| compound | symmetry | theory | result |
|---|---|---|---|
| CuAu₃ | I4/mmm, no. 139 | r2SCAN | unit-cell volume 129.2 Å³; number of formula units Z 2 |
| In2Ga2Se3S | Fmm2 | PET-MAD-S 1.6 (machine-learned potential) | unit cell volume (32 atoms) 817.3 Å³ |
| EuLi₄P₃ | P4/mmm, no. 123 | r2SCAN | unit cell volume (8 atoms) 137.2 Å³; volume per atom 17.15 Å³ |
| HfNiIr | Pnma, no. 62 | r2SCAN | unit cell volume (12 atoms) 181.1 Å³; volume per atom 15.09 Å³ |
| Hf₂ZrMn₉ | R3̄m, no. 166 | r2SCAN | cell volume (hexagonal axes, 36 atoms) 563.0 Å³ |
| CuCdHgAlSe₄ | I4̄, no. 82 | MACE-MPA-0 (machine-learned potential) | unit-cell volume 417.5 Å³; number of atoms in the cell 16 |
| delta-tungsten mononitride | P6̄m2, no. 187 | PBE | unit cell volume (Z = 1) 20.75 Å³; volume per atom 10.38 Å³ |
| TlLiCd₃O₄ | Cm, no. 8 | MACE-MPA-0 (machine-learned potential) | volume of the conventional unit cell (Z = 2) 288.3 Å³ |
| Cs2BaPbCl6 | P4/mmm | MACE-MPA-0+D3(BJ) (machine-learned potential) | unit cell volume 398.5 Å³; number of formula units Z 1 |
| strontium nitrate | Pa3̄, no. 205 | PBE+D3 | unit cell volume 479.5 Å³; number of formula units Z 4 |
| Ti₃Zn₂Ga | P4/mmm, no. 123 | SevenNet-l3i5 (machine-learned potential) | unit cell volume 93.12 Å³; number of formula units Z 1; volume per atom 15.52 Å³ |
| Mg₄TbNi₄Al₄ | I4/mmm, no. 139 | PBE | unit cell volume (Z = 2) 413.9 Å³ |
| Ta6VRu5 | Cmmm | r2SCAN | conventional cell volume (24 atoms) 374.6 Å³; volume per atom 15.61 Å³ |
| Al₂BAs₃ | I4̄m2, no. 119 | PBEsol | volume of the unit cell 235.8 Å³; number of formula units Z 2 |
| Cs₂PbSnBr₅Cl | Amm2, no. 38 | PBE+D3 | conventional cell volume (20 atoms) 784.4 Å³ |
| HfZrTi₂O₈ | C222, no. 21 | SevenNet-0+D3(BJ) (machine-learned potential) | unit cell volume 311.6 Å³; number of formula units Z 2 |